Within DFT-PBEsol, Y4Ga3Si [Cm] (remark: doubtful: it relaxed to a cell whose proportions differ from the given one's by over 8%) is found to have an energy of formation of -0.77 eV/atom.
triclinic Cr2Na2O7 [P-1] was studied in DFT-r2SCAN, where its hole mass (at 6° from a) equals 8.1 m_e and its hole mass (at 11° from the normal to the ab plane) equals 16 m_e.